Computed values

DFT (r2SCAN) run on Ti6GaSb2 (P-62m) finished: enthalpy of formation = -0.5 eV atom⁻¹
hybrid DFT (HSE06) run on V2Ta2Mo3 (C2/m) (remark: doubtful: it includes the strain energy of another functional's geometry) finished: enthalpy of formation = -0.1 eV atom⁻¹
r2SCAN+D4 run on Sr5CaAg4Zn2 (C2/m) finished: computed Eg = 0.0 eV
hybrid DFT (HSE06) run on BaY2O4 (Pnma), K on Ba's site finished: transition level ε(+/-) measured from the VBM = 0.62 eV, transition level ε(+/-) measured down from the CBM = 4.22 eV
hybrid DFT (HSE06) run on zinc-blende Si0.5Ge0.5, B_Ge-F_i complex, long-range-ordered alloy (remark: B_Ge–F_i can rearrange into a lower defect; F_i can rearrange into a lower defect) finished: pairing energy for Fermi level at the conduction band minimum (energy released on pairing) = -0.29 eV
r2SCAN on a learned potential's paths run on forsterite (Mg2SiO4) (Pnma), Mg migration by the vacancy mechanism, charge: 2, path: the easiest that leads in all three directions finished: 3D migration barrier = 1.67 eV
DFT (r2SCAN) run on ordered CsNaCdTe1.5Se0.5 (C2) finished: wavenumber of the lowest-lying optical phonon at the Brillouin zone centre (negative if imaginary) = 36.24 cm⁻¹, mean high-frequency relative permittivity = 5.121, zero-frequency electronic refractive index (directional average) = 2.263
r2SCAN+rVV10 with HSE06 band edges run on Ba3SnP3 (P21/c), O on P's site, site 4e at 0.34 0.03 0.08, in the growth that favours it most finished: E_f(q = +1, EF = E_VBM) = 1.01 eV, E_f(q = -1, EF = E_VBM) = 2.19 eV
DFT (r2SCAN) run on LaY2Mg9 (R-3m) finished: enthalpy of formation = -0.1 eV atom⁻¹
r2SCAN+U run on GeWF6 (R-3) finished: net spin moment = 0.0 Bohr magnetons per atom
r2SCAN and r2SCAN+rVV10 run on SbSiSe3 (R-3) finished: εs = 30
DFT (r2SCAN) run on SrCu(SeO3)2 (C2/c) finished: maximum sphere-projected spin moment = 0.66 μB, energy of the lowest competing magnetic order relative to the lowest altermagnetic order = -6.3 meV per magnetic atom